DFT results

formula	space group	system	functional	remark	result
hexagonal IrAl3 intermetallic	P6_3/mmc	neutral Ir vacancy defect (Vac(Ir)), Ir-rich	r²SCAN	-	unrelaxed E_form 5.15 eV; total magnetic moment change ΔM 0.0 μ_B
tetragonal ZnRb2Cl2Br2	I4/mmm	-	PBEsol	-	minimum optical phonon frequency ω_min at the Γ point (imaginary modes negative) 48.61 cm⁻¹; mean electronic dielectric constant ε∞ 3.252; mean long-wavelength refractive index 1.803; birefringence Δn (ne − no) -0.014
monoclinic CaB2N2H10	C2	-	r2SCAN and r2SCAN+rVV10	signs depend on the cell's orientation	electro-optic coefficient r22 -1.15 pm/V; electro-optic coefficient r61 -0.56 pm/V; electro-optic coefficient r12 0.41 pm/V; electro-optic coefficient r63 0.40 pm/V; electro-optic coefficient r41 0.26 pm/V; electro-optic coefficient r43 0.23 pm/V
triclinic C4H8Li2N8O10	P-1	-	r2SCAN+rVV10	-	calculated VBM–CBM gap 2.8 eV